DFT results

| Compound | Space group | Theory | Result |
|---|---|---|---|
| tetragonal GaIr2LaSi | I4mm, #107 | r²SCAN | colour parameter L* 73; CIELAB red-green coordinate a* 2; color parameter b* 4; CIELAB chroma C* 4 |
| InTiTaO6 | P-31c | HSE | calculated direct band gap 4.47 eV; calculated band gap with SOC 4.22 eV; calculated Eg^dir (with SOC) 4.46 eV |